First-principles data

MoV5 in P-3m1, Nb substituting for vanadium (Nb_V) (site 1 of 3), 1 out of 30 / MACE-MPA-0 (machine-learned potential) / ΔE_sub: 0.41 eV
lithium zinc orthogermanate (Li2ZnGeO4) in Pmn21, p-type transport / r²SCAN with spin–orbit coupling / maximum power factor divided by relaxation time at 300 K: 18 ×10¹⁰ W/(m K² s) / maximum power factor divided by relaxation time at 600 K: 24 ×10¹⁰ W/(m K² s) / maximum power factor divided by relaxation time at 900 K: 24 ×10¹⁰ W/(m K² s)
TeO2(101) (P41212)/PbS(100) (Fm-3m) heterostructure / r²SCAN+rVV10 with HSE06 band edges / valence band lineup (TeO2 measured from PbS): -2.67 eV / conduction band lineup (TeO2 measured from PbS): 1.01 eV
GeO2(110) (P42/mnm)/Ga4GeO8(001) (C2/m) heterostructure / r²SCAN+rVV10 with HSE06 band edges / valence band lineup (GeO2 measured from Ga4GeO8): 0.459 eV / conduction band lineup (GeO2 measured from Ga4GeO8): -0.0391 eV